At the RPBE level, CuAu-I-type platinum manganese shows a cell volume of 30.12 Å³ and a number of formula units Z of 1.
According to DFT-HSE06, Ag2Cu2Al5In3 (space group Fmm2, No. 42) has a cell volume (48 atoms) of 927.9 Å³.